When Zr3PdIn4 (#123) is calculated with DFT (r2SCAN), the NN Pd–In separation is 2.82 Å and the NN Zr–In separation is 3.10 Å.

When BaGaSn2 (P21/m) is calculated with DFT (r2SCAN), the volume is 30.4 Å³ per atom.

We ran r2SCAN with HSE06 band edges on HfPt3 in contact with AlGaAs2(001) (remark: this method failed its lab check) and found that its n-type SBH is 0.86 eV and its p-type SBH is 0.88 eV.

We ran r2SCAN+rVV10 on Pb2Hf3S8 (C2/m) and found that its computed min. direct gap (incl. SOC) is 1.70 eV.

When AuGeS (#29) is calculated with DFT (r2SCAN), the ε′(633 nm) is 6.9 and the dielectric loss factor ε″ at 633 nm wavelength is 24.

We ran hybrid DFT (HSE06) on NiGa2VO6 (C2/c) and found that its computed minimum vertical gap between the valence and conduction bands is 3.20 eV.

When PtSnTe (#29) is calculated with DFT (r2SCAN), the 5s orbital population per Te atom (occupied states) is 1.8, the VBM-referenced center of mass of the occupied Te 5s partial DOS is -11.68 eV, the 5p orbital population per Te atom (occupied states) is 4.2 and the VBM-referenced center of mass of the occupied Te 5p partial DOS is -3.38 eV.

We ran HSE06 + SOC on positive charge carriers (holes) in BiAsTeSe2 (#160) and found that its peak τ-scaled power factor σS²/τ at 300 K is 17 ×10¹⁰ W/(m K² s), its peak τ-scaled power factor σS²/τ at 600 K is 42 ×10¹⁰ W/(m K² s) and its peak τ-scaled power factor σS²/τ at 900 K is 69 ×10¹⁰ W/(m K² s).

When LaCrAl4 (Pmma) is calculated with DFT (r2SCAN), the 3p orbital population per Al atom (occupied states) is 2.1 and the occupied Al 3p band centre relative to E_F is -3.13 eV.

When the copper vacancy in CuGa2AsS2 (#119) is calculated with DD-RSH-CAM, the (0/−) acceptor level above the valence band is 0.07 eV and the (0/−) acceptor level below the conduction band is 1.41 eV.

We ran r2SCAN + SOC on positive charge carriers (holes) in zirconium germanate (ZrGeO4) (#88) and found that its thermopower S with 1e+18 carriers/cm³ at 300 K is 766 uV/K, its thermopower S with 1e+19 carriers/cm³ at 300 K is 568 uV/K, its thermopower S with 1e+20 carriers/cm³ at 300 K is 370 uV/K and its thermopower S with 1e+21 carriers/cm³ at 300 K is 182 uV/K.

When Sr5Zn2Ga (#140) is calculated with DFT (r2SCAN), the magnetic moment per atom is 0.04 μB per atom.

When P 2p core electrons in CuTi2(PO4)3 (#167) (reference: CoP, in space group 62) is calculated with DFT (r2SCAN), the VBM-referenced binding energy (BE) is 133.23 eV, the core-level shift (CLS) is 3.73 eV, the core-level binding energy shift due to initial-state effects is 1.51 eV and the final-state contribution to the core-level shift is 2.23 eV.

When ordered YbIn1.5Ga0.5 (#156) is calculated with DFT (r2SCAN), the Drude plasma energy ħΩ_p is 2.39 eV, the RMS Fermi velocity is 4.39 ×10⁵ m/s, the bulk resistivity × electron mean free path is 40.1 ×10⁻¹⁶ Ω m², the smallest intraband plasma frequency is 1.64 eV, the largest principal plasma frequency is 2.68 eV and the figure of merit ρλ along the optimal transport axis is 32.9 ×10⁻¹⁶ Ω m².

When Fe3TaO7 (#12) is calculated with r2SCAN+U+rVV10, the volume is 13.2 Å³ per atom.

When Cr2O (#164) (on the lattice of V2O) is calculated with HISS, the wavenumber of the lowest-lying optical phonon at the Brillouin zone centre (negative if imaginary) is -298.9 1/cm.

When Y3Rh9Sn3P2 (#189) is calculated with DFT (r2SCAN), the reflectivity (450 nm) is 47 %, the reflectivity (550 nm) is 49 %, the reflectivity (633 nm) is 54 % and the reflectivity (650 nm) is 55 %.

We ran DFT (r2SCAN) on Mg2Rh6N (#225) and found that its bare intraband plasma frequency ħω_p is 4.75 eV, its energy of the lowest plasmon mode is 10.10 eV, its plasmonic figure of merit −ε′/ε″ at 633 nm is 1.1, its solar absorptance of an opaque sample is 33 %, its luminous transmittance of a 10 nm thick film is 30 % and its mean interband ε″ (800–2500 nm) is 53.

We ran DFT (r2SCAN) on substitutional indium on the aluminum site in amorphous Zr–Al–O (18.2 at.% Zr, 18.2 at.% Al and 63.6 at.% O) (mean over sites, Fermi level at the valence band's top, against tetragonal In and fcc Al) (remark: the same calculation in HSE06 failed its lab check; a learned potential made the glass) and found that its formation energy for q = +1 is 4.14 eV, its formation energy for q = 0 is 4.28 eV, its formation energy for q = -1 is 8.20 eV and its formation energy for q = -2 is 11.29 eV.

When Ti2NiIn (#123) is calculated with DFT (r2SCAN), the enthalpy of formation is -0.28 eV per atom.

When Cu2Cl3 (#9) is calculated with r2SCAN+U, the NN Cu–Cl separation is 2.19 Å.

When silver ditungstate (Ag2W2O7) (#12) is calculated with DFT (r2SCAN), the ⟨q_Bader⟩(Ag) is 0.80 e, the ⟨q_Bader⟩(W) is 2.99 e and the ⟨q_Bader⟩(O) is -1.08 e.

When Mn4SiO4(TeO3)Br2 (#11) is calculated with r2SCAN+U+rVV10, the density-of-states mass m_d* for holes is 11 m0, the effective density of states for holes at T = 300 K is 9e+20 cm^-3 and the spacing between the uppermost valence band and the next one of like spin is 0.00 eV.

We ran DFT (r2SCAN) on ScMg8Pd6 (#148) and found that its Drude plasma energy ħΩ_p is 4.46 eV, its RMS Fermi velocity is 6.32 ×10⁵ m/s, its bulk resistivity × electron mean free path is 16.4 ×10⁻¹⁶ Ω m², its smallest intraband plasma frequency is 4.29 eV, its largest principal plasma frequency is 4.79 eV and its figure of merit ρλ along the optimal transport axis is 14.5 ×10⁻¹⁶ Ω m².